First-principles data

Ca$_5$LaMg$_6$ intermetallic (space group Immm) | r2SCAN meta-GGA | Ca 3d projected DOS at the Fermi level (states/eV per Ca atom) 0.74 | La 5d projected DOS at the Fermi level (states/eV per La atom) 1.96 | La 4f projected DOS at the Fermi level (states/eV per La atom) 0.12